First-principles data

crystal, symmetry, functional, result
Ca2Rh4ZnGe3, No. 115, r2SCAN, calcium 3d density of states at the Fermi energy per eV per calcium atom 0.27; rhodium 4d density of states at the Fermi energy per eV per rhodium atom 0.38; zinc 3d density of states at the Fermi energy per eV per zinc atom 0.013; germanium 4s density of states at the Fermi energy per eV per germanium atom 0.048; germanium 4p density of states at the Fermi energy per eV per germanium atom 0.36
MgAu7Ga2Bi2, No. 12, r2SCAN, gold 5d density of states at the Fermi energy per eV per gold atom 0.098; gallium 4s density of states at the Fermi energy per eV per gallium atom 0.11; gallium 4p density of states at the Fermi energy per eV per gallium atom 0.50; bismuth 6s density of states at the Fermi energy per eV per bismuth atom 0.020; bismuth 6p density of states at the Fermi energy per eV per bismuth atom 0.68
Ta4WMo5, No. 123, r2SCAN, tantalum 5d density of states at the Fermi energy per eV per tantalum atom 0.30; tungsten 5d density of states at the Fermi energy per eV per tungsten atom 0.21; molybdenum 4d density of states at the Fermi energy per eV per molybdenum atom 0.46
Y2MgPt4Si3, No. 115, r2SCAN, yttrium 4d density of states at the Fermi energy per eV per yttrium atom 0.65; platinum 5d density of states at the Fermi energy per eV per platinum atom 0.31; silicon 3p density of states at the Fermi energy per eV per silicon atom 0.33
AgCuSe3, No. 15, r2SCAN, silver 4d density of states at the Fermi energy per eV per silver atom 0.14; copper 3d density of states at the Fermi energy per eV per copper atom 0.30; selenium 4p density of states at the Fermi energy per eV per selenium atom 0.46
Y2Ni2Ag3, No. 65, r2SCAN, yttrium 4d density of states at the Fermi energy per eV per yttrium atom 0.54; nickel 3d density of states at the Fermi energy per eV per nickel atom 0.57; silver 4d density of states at the Fermi energy per eV per silver atom 0.031
Sc6Cu5Al, Cmmm, r2SCAN, scandium 3d density of states at the Fermi energy per eV per scandium atom 0.81; copper 3d density of states at the Fermi energy per eV per copper atom 0.11; aluminum 3p density of states at the Fermi energy per eV per aluminum atom 0.49